Simulation summary

ZnCuPtMg in I-4m2; r2SCAN; second-order elastic constant C11 159 GPa; second-order elastic constant C12 106 GPa; second-order elastic constant C13 125 GPa; second-order elastic constant C33 160 GPa; second-order elastic constant C44 76.8 GPa; second-order elastic constant C66 59.5 GPa
AlCuAg₂ in P4mm; r2SCAN; second-order elastic constant C11 148 GPa; second-order elastic constant C12 101 GPa; second-order elastic constant C13 109 GPa; second-order elastic constant C33 126 GPa; second-order elastic constant C44 68.7 GPa; second-order elastic constant C66 64.8 GPa
BiGa₅Ba₅ in P-6m2; r2SCAN; second-order elastic constant C11 63.2 GPa; second-order elastic constant C12 18.8 GPa; second-order elastic constant C13 13.3 GPa; second-order elastic constant C33 68.0 GPa; second-order elastic constant C44 18.9 GPa
YCa₂SrTe₄ in P2/m; r2SCAN+rVV10; second-order elastic constant C46 14.6 GPa
Ti4V2Mo5 in P-1; r2SCAN; second-order elastic constant C11 230 GPa; second-order elastic constant C12 134 GPa; second-order elastic constant C13 141 GPa; second-order elastic constant C22 247 GPa; second-order elastic constant C23 148 GPa; second-order elastic constant C33 255 GPa
Zn2SiO4-III in Pnma; r2SCAN; second-order elastic constant C11 138 GPa; second-order elastic constant C12 74.6 GPa; second-order elastic constant C13 49.3 GPa; second-order elastic constant C22 143 GPa; second-order elastic constant C23 59.8 GPa; second-order elastic constant C33 141 GPa
Rh₆ZrY₅ in Immm; r2SCAN; second-order elastic constant C44 37.6 GPa; second-order elastic constant C55 28.4 GPa; second-order elastic constant C66 38.2 GPa
Ca3Ni2Pd7 in R-3m; r2SCAN; second-order elastic constant C11 173 GPa; second-order elastic constant C12 81.7 GPa; second-order elastic constant C13 74.7 GPa; second-order elastic constant C33 191 GPa; second-order elastic constant C44 37.9 GPa; second-order elastic constant C14 12.4 GPa
Hg₇P₆Br₄ in P2₁/c; r2SCAN; second-order elastic constant C44 18.1 GPa; second-order elastic constant C55 19.0 GPa; second-order elastic constant C66 20.9 GPa; second-order elastic constant C15 4.9 GPa; second-order elastic constant C25 4.0 GPa; second-order elastic constant C35 -4.1 GPa
Al₃Rh₂Ba in Cmcm; r2SCAN; second-order elastic constant C44 64.1 GPa; second-order elastic constant C55 45.8 GPa; second-order elastic constant C66 37.6 GPa
Ta3O8 in Pmma; r2SCAN; second-order elastic constant C44 51.1 GPa; second-order elastic constant C55 76.7 GPa; second-order elastic constant C66 48.2 GPa
ZnGeO₃ in Amm2; r2SCAN; second-order elastic constant C11 280 GPa; second-order elastic constant C12 74.0 GPa; second-order elastic constant C13 66.6 GPa; second-order elastic constant C22 258 GPa; second-order elastic constant C23 65.2 GPa; second-order elastic constant C33 93.5 GPa
Sc3P2 in Pnma; r2SCAN; second-order elastic constant C44 74.3 GPa; second-order elastic constant C55 65.6 GPa; second-order elastic constant C66 76.9 GPa
CsV₃O₁₂Te₂ in P6₃; r2SCAN; second-order elastic constant C11 93.8 GPa; second-order elastic constant C12 41.4 GPa; second-order elastic constant C13 25.8 GPa; second-order elastic constant C33 59.0 GPa; second-order elastic constant C44 28.0 GPa
WTiB₄ in Immm; r2SCAN; second-order elastic constant C11 668 GPa; second-order elastic constant C12 120 GPa; second-order elastic constant C13 176 GPa; second-order elastic constant C22 669 GPa; second-order elastic constant C23 186 GPa; second-order elastic constant C33 470 GPa
SrMgAu2 in R-3m; r2SCAN; second-order elastic constant C11 99.6 GPa; second-order elastic constant C12 45.0 GPa; second-order elastic constant C13 32.2 GPa; second-order elastic constant C33 61.2 GPa; second-order elastic constant C44 20.9 GPa; second-order elastic constant C14 2.4 GPa
C₇H₃N₂O₆Rb in C2/c; r2SCAN+rVV10 (remark: elastically unstable); second-order elastic constant C11 19.6 GPa; second-order elastic constant C12 7.4 GPa; second-order elastic constant C13 12.8 GPa; second-order elastic constant C22 44.7 GPa; second-order elastic constant C23 16.9 GPa; second-order elastic constant C33 25.3 GPa
SnHfS₂ in R-3m; r2SCAN; second-order elastic constant C11 111 GPa; second-order elastic constant C12 33.8 GPa; second-order elastic constant C13 17.6 GPa; second-order elastic constant C33 133 GPa; second-order elastic constant C44 6.2 GPa; second-order elastic constant C14 -1.7 GPa
Sr4FeRuO8 in Cmmm; r2SCAN+U; second-order elastic constant C11 219 GPa; second-order elastic constant C12 84.3 GPa; second-order elastic constant C13 81.7 GPa; second-order elastic constant C22 241 GPa; second-order elastic constant C23 85.0 GPa; second-order elastic constant C33 217 GPa
BaIn6Bi4 in P-6m2; r2SCAN+rVV10 (remark: elastically unstable); second-order elastic constant C11 35.5 GPa; second-order elastic constant C12 39.4 GPa; second-order elastic constant C13 35.9 GPa; second-order elastic constant C33 46.3 GPa; second-order elastic constant C44 4.6 GPa
Zn₄B₆O₁₂Se in I-43m; r2SCAN; second-order elastic constant C11 293 GPa; second-order elastic constant C12 140 GPa; second-order elastic constant C44 98.5 GPa
Ga₉Pt₂Tm₃ in Immm; r2SCAN; second-order elastic constant C11 179 GPa; second-order elastic constant C12 63.2 GPa; second-order elastic constant C13 66.7 GPa; second-order elastic constant C22 149 GPa; second-order elastic constant C23 65.4 GPa; second-order elastic constant C33 209 GPa
C14H18N4O2S2Si in C2; r2SCAN+rVV10; second-order elastic constant C44 0.2 GPa; second-order elastic constant C55 6.4 GPa; second-order elastic constant C66 6.3 GPa; second-order elastic constant C15 -3.2 GPa; second-order elastic constant C25 -2.5 GPa; second-order elastic constant C35 0.7 GPa
Sn₃MgSr₃ in C2/m; r2SCAN; second-order elastic constant C46 1.6 GPa
Pd₃Sb in Pmmn; r2SCAN (remark: elastically unstable); second-order elastic constant C11 218 GPa; second-order elastic constant C12 136 GPa; second-order elastic constant C13 132 GPa; second-order elastic constant C22 206 GPa; second-order elastic constant C23 148 GPa; second-order elastic constant C33 173 GPa
Ti₄BaO₆ in Pmm2; r2SCAN+U; second-order elastic constant C11 356 GPa; second-order elastic constant C12 92.5 GPa; second-order elastic constant C13 93.4 GPa; second-order elastic constant C22 299 GPa; second-order elastic constant C23 99.6 GPa; second-order elastic constant C33 346 GPa
AlPtFe in Cmcm; r2SCAN; second-order elastic constant C11 226 GPa; second-order elastic constant C12 143 GPa; second-order elastic constant C13 186 GPa; second-order elastic constant C22 293 GPa; second-order elastic constant C23 102 GPa; second-order elastic constant C33 296 GPa
Cs₃SbS₄·H₂O in P2₁/c; r2SCAN+rVV10; second-order elastic constant C11 35.4 GPa; second-order elastic constant C12 10.8 GPa; second-order elastic constant C13 10.2 GPa; second-order elastic constant C22 24.8 GPa; second-order elastic constant C23 12.9 GPa; second-order elastic constant C33 25.0 GPa
NiMn₃ in Fm-3m; r2SCAN; second-order elastic constant C11 130 GPa; second-order elastic constant C12 101 GPa; second-order elastic constant C44 102 GPa
SnAg₂BaTe₃S in P1; r2SCAN+rVV10; second-order elastic constant C11 46.9 GPa; second-order elastic constant C12 21.8 GPa; second-order elastic constant C13 24.6 GPa; second-order elastic constant C22 51.3 GPa; second-order elastic constant C23 21.0 GPa; second-order elastic constant C33 50.6 GPa
Al₅Mg₃Sr₄ in P6₃/mmc; r2SCAN; second-order elastic constant C11 79.2 GPa; second-order elastic constant C12 20.1 GPa; second-order elastic constant C13 18.1 GPa; second-order elastic constant C33 75.9 GPa; second-order elastic constant C44 31.2 GPa
Zn₅Mg₇Sr in Imm2; r2SCAN; second-order elastic constant C44 33.0 GPa; second-order elastic constant C55 31.2 GPa; second-order elastic constant C66 28.1 GPa